First-principles data

* monoclinic Cd3NiCr8O16 [Cm, No. 8]: r2SCAN meta-GGA (remark: another spin order may be lower) magnetic moment 1.99 μB/formula unit